Computed values

N1 O2 Sn1 Y1 (P6_3cm) | r2SCAN | shear modulus 84.1 GPa | Young's modulus 217 GPa | Poisson's coefficient ν 0.29 | D_calc 6.14 g/cm3 | modulus of hydrostatic compression 171 GPa | universal elastic anisotropy (AU) 0.09